Simulation summary

Task: estimate the PBEsol result for La2SiBr2 in P21/m, No. 11.
Answer: net magnetic moment 0.00 μB per formula unit

Task: estimate the r2SCAN result for Ni2Cu3 in R-3m, No. 166.
Answer: net magnetic moment 0.00 μB per formula unit

Q: What does r2SCAN give for Zr4CN3 in R-3m?
A: The net magnetic moment is 0.00 μB per formula unit.

Task: estimate the r2SCAN+rVV10 result for KZnAs in P4/nmm, No. 129.
Answer: net magnetic moment 0.00 μB per formula unit

Task: estimate the r2SCAN result for RbMo2PoO8 in C2/c, No. 15.
Answer: net magnetic moment 1.00 μB per formula unit

Task: estimate the r2SCAN result for Gd6NiTe2 in P-62m, No. 189.
Answer: net magnetic moment 47.72 μB per formula unit

Task: estimate the PBEsol result for ScHf2NbCo8 in R3m, No. 160.
Answer: net magnetic moment 0.00 μB per formula unit

Task: estimate the r2SCAN+rVV10 result for AgAuCF6 in P63mc.
Answer: net magnetic moment 0.00 μB per formula unit

Q: What does MGGAC give for VSn2 in P6222, No. 180 (remark: other calculations of this phase find no net moment)?
A: The net magnetic moment is 1.00 μB per formula unit.

Task: estimate the r2SCAN+rVV10 result for La8Ge3SbTe4 in R-3m, No. 166.
Answer: net magnetic moment 0.00 μB per formula unit

Task: estimate the PBEsol result for Ti6Co5Ni3Zn2 in Pm, No. 6 (remark: another spin order may be lower).
Answer: net magnetic moment 0.82 μB per formula unit

Task: estimate the r2SCAN result for KNa3Mg4F12 in Im-3, No. 204.
Answer: net magnetic moment 0.00 μB per formula unit